In2Sr3Ge2 (Immm, No. 71)
functional: r²SCAN
visible transmittance T_vis at a film thickness of 10 nm: 26 %
spectral width of the indefinite-permittivity range: 0.29 eV
mean ε2 over 800–2500 nm (interband only, no Drude term): 10

AuRuCa2N (P4/mmm, No. 123)
functional: r²SCAN
visible transmittance T_vis at a film thickness of 10 nm: 40 %
spectral width of the indefinite-permittivity range: 0.00 eV
mean ε2 over 800–2500 nm (interband only, no Drude term): 33

CuSrOSe (P63mc, No. 186)
functional: r²SCAN
visible transmittance T_vis at a film thickness of 10 nm: 92 %
spectral width of the indefinite-permittivity range: 0.22 eV
mean ε2 over 800–2500 nm (interband only, no Drude term): 7.3

Nb2LaO6 (C2/m, No. 12)
functional: r²SCAN
visible transmittance T_vis at a film thickness of 10 nm: 82 %
spectral width of the indefinite-permittivity range: 1.20 eV
mean ε2 over 800–2500 nm (interband only, no Drude term): 1.9

Hg2PaF6 (P-31m)
functional: r²SCAN
visible transmittance T_vis at a film thickness of 10 nm: 96 %
spectral width of the indefinite-permittivity range: 1.33 eV
mean ε2 over 800–2500 nm (interband only, no Drude term): 0.00